{"formula": "CsBF4", "sg": "P42/nmc", "xc": "r2SCAN", "centre of gravity of the occupied Cs p-orbital PDOS [eV]": -3.43, "energy separation between the top of the Cs p band and the bottom of the next higher band [eV]": 1.30}
{"formula": "Cs2NaGdCl6", "sg": "Fm-3m", "xc": "r²SCAN+rVV10", "centre of gravity of the occupied Cs p-orbital PDOS [eV]": -5.83}